Simulation summary

[r2SCAN] YNi₄SnAl₂ (R3̄m): formation energy from the elements = -0.40 eV per atom
[SG4] cubic perovskite BaMoO3 (Pm-3m), -1% uniaxial strain along [111]: minimum optical phonon frequency ω_min at the Γ point (imaginary modes negative) = 136.2 1/cm
[r2SCAN] Sr₂InGaS₅ (Cmc2₁): average volume per atom = 23.4 A^3/atom
[PBEsol] TaMo3 (P4/nmm): phonon contribution to the basal-plane electrical resistivity at 300 K = 4.458 μΩ-cm, phonon contribution to the c-axis resistivity at 300 K = 5.314 μΩ-cm, electron-phonon mass enhancement parameter λ = 0.215, conduction-electron mean free path at 300 K = 21.65 nm
[r2SCAN+rVV10] TlBr₂ (Pnna): occupation n_6s per Tl atom = 1.6, barycentre of the filled part of the Tl 6s band referenced to the valence band edge E_v = -4.09 eV, occupation n_6p per Tl atom = 1.1, occupation n_4p per Br atom = 5.3, barycentre of the filled part of the Br 4p band referenced to the valence band edge E_v = -1.44 eV
[optB86b-vdW] RbTlSnTeS₂ (Pnma): formation energy from the elements = -0.61 eV per atom
[HSE06] amorphous Y2O3, C on Y's site, mean over sites (remark: this method failed its lab check; a learned potential made the glass): effective correlation energy U_eff at q = 0 = -2.12 eV
[r2SCAN+rVV10 with HSE06 band edges] ZrO₂(111̄) (P2₁/c)/V₂O₅(001) (P2₁/m) heterointerface: valence band discontinuity ΔE_v (positive if higher in the film) = 1.58 eV, conduction band discontinuity ΔE_c (positive if higher in the film) = 3.95 eV
[r2SCAN] Ag₂Zn(SCN)₄ (C2/c): m_e* along b = 0.89 m_0, electron effective mass m_e* along the c direction = 0.94 m_0, electron effective mass m* parallel to the reciprocal axis a* = 24 m_0
[HISS] HfMo3CN3 (Amm2): calculated band gap E_g = 0.00 eV
[r2SCAN] TiAu₂Zn₆ (C2/m): occupation n_3d per Ti atom = 3.3, centroid of the occupied Ti 3d PDOS (E_F = 0) = -1.78 eV, occupation n_5d per Au atom = 9.7, centroid of the occupied Au 5d PDOS (E_F = 0) = -5.55 eV, occupation n_3d per Zn atom = 10, centroid of the occupied Zn 3d PDOS (E_F = 0) = -7.90 eV
[HSE06+SOC] Ag2ScInO4 (P-3m1), holes: maximum power factor divided by relaxation time at 300 K = 37 ×10¹⁰ W/(m K² s), maximum power factor divided by relaxation time at 600 K = 65 ×10¹⁰ W/(m K² s), maximum power factor divided by relaxation time at 900 K = 85 ×10¹⁰ W/(m K² s)
[HSE06] Ag₂AlBSe₄ (I4̄): calculated smallest valence-to-conduction band separation at the same k-point = 2.41 eV, calculated electronic band gap E_g with SOC included = 2.35 eV
[r2SCAN+SOC] AsSeS (C2/m), n-type carriers (remark: The undoped crystal's own electrons and holes change the coefficient by 10 μV/K or more up to 10¹⁹ per cm³ at 600 K and up to 10²⁰ at 900 K, and the second set's often at heavier doping and lower temperature too. Those values hang on the gap, and on giving electrons and holes the same relaxation time. r2SCAN usually makes a gap too narrow. HSE06 gives these bands a gap of 0.69 eV): thermoelectric power (TEP) at 600 K with doping of 1e+18 per cubic centimetre = -72 μV K⁻¹, thermoelectric power (TEP) at 600 K with doping of 1e+19 per cubic centimetre = -257 μV K⁻¹, thermoelectric power (TEP) at 600 K with doping of 1e+20 per cubic centimetre = -148 μV K⁻¹, thermoelectric power (TEP) at 600 K with doping of 1e+21 per cubic centimetre = -54 μV K⁻¹
[TM] Zr₃Ti₆CN₂ (C2/m): average volume per atom = 15.3 A^3/atom
[r2SCAN] Ca2Mn2As2N (I4/mmm): elastic stiffness C11 = 156 GPa, elastic stiffness C12 = 65.6 GPa, elastic stiffness C13 = 25.9 GPa, elastic stiffness C33 = 138 GPa, elastic stiffness C44 = 30.8 GPa, elastic stiffness C66 = 80.2 GPa